DFT results

When rhombohedral Pa2O4S [R-3m, No. 166] is calculated with DFT-r2SCAN, the volume is 13.7 Å³ per atom.
When LuO2 [C2/m] is calculated with DFT-PBEsol, the volume is 11.9 Å³ per atom.